DFT results

At the r2SCAN+rVV10 level, Au$_{3}$InSb$_{2}$ in No. 63 shows a net moment per formula unit of 0.00 μB.

At the r2SCAN level, ScRh$_{2}$Sn in No. 225 shows a total magnetic moment per formula unit of 0.7 μB.

According to BEEF-vdW, MnCu$_{2}$NiTe$_{4}$ in No. 111 has a total magnetic moment per formula unit of 0.00 μB.

At the r2SCAN+U level, NaFe$_{2}$O$_{4}$ in No. 2 shows a total spin moment of 0.00 μB per formula unit.

According to r2SCAN+U, Sr$_{2}$FeVO$_{6}$ in No. 65 has a total spin moment of 0.00 μB/formula unit.

At the r2SCAN level, ThVO$_{4}$ in No. 141 shows a net moment of 0.00 μB/formula unit.

At the MS1 level, FeIr$_{4}$Ni$_{4}$ in No. 139 (remark: another spin order may be lower) shows a magnetic moment of 5.38 μB/formula unit.

According to r2SCAN, MgV2Ru3 in P-3m1 has a net moment of 0.00 μB per formula unit.

At the r2SCAN level, Y4Ni2Si3Ge in Cm (remark: another spin order may be lower) shows a magnetic moment of 1.12 μB/formula unit.

At the PBE level, rocksalt EuS in No. 225 shows a net moment of 6.96 μB/formula unit.

According to r2SCAN, Zr$_{3}$V$_{3}$C$_{5}$N in No. 123 (remark: another spin order may be lower) has a net magnetic moment of 2.31 μB/formula unit.

According to r2SCAN, Cs$_{6}$Ti$_{7}$Te$_{14}$ in No. 148 (remark: the magnetic order is undecided) has a net moment per formula unit of 6.00 μB.

At the r2SCANh level, BaPd(TeO$_{3}$)$_{2}$ in No. 12 shows a magnetic moment of 0.00 μB per formula unit.

According to r2SCAN, Mg6IrGe2H6 in I4/mmm has a total spin moment of 0.00 μB per formula unit.

At the r2SCAN level, K$_{5}$HfO$_{3}$N in No. 129 shows a magnetic moment of 0.00 μB per formula unit.

According to LAK, FeCoPd in No. 107 (remark: another spin order may be lower) has a net magnetic moment of 5.28 μB/formula unit.

According to PW91, MnNbAs$_{2}$ in No. 164 (remark: another spin order may be lower) has a total spin moment of 2.15 μB per formula unit.

According to r2SCAN, BaGe$_{2}$Sb$_{2}$ in No. 105 has a total magnetic moment per formula unit of 0.00 μB.

At the r2SCAN level, Ni$_{9}$IrPt$_{2}$ in No. 123 shows a total magnetic moment of 9.29 μB/formula unit.

At the r2SCAN+rVV10 level, ScTaB4 in Immm shows a total spin moment of 0.00 μB per formula unit.

According to r2SCAN, BaPb$_{3}$ in No. 221 has a total spin moment of 0.00 μB/formula unit.

According to MVS, Co$_{5}$Cu$_{3}$ in No. 166 (remark: another spin order may be lower) has a magnetic moment per formula unit of 9.23 μB.

At the r2SCAN level, KMnTe2 in I-4m2 shows a net moment of 4.0 μB/formula unit.

According to r2SCAN, LiN in P4/mmm has a magnetic moment of 0.00 μB/formula unit.